Calculated properties

| compound | space group | functional | formation energy per atom [eV atom⁻¹] |
|---|---|---|---|
| LaIr2Si2 | I4/mmm | GGA-PBEsol | -1.08 |
| shandite-type Ni3In2S2 | - | GGA-PBEsol | -0.48 |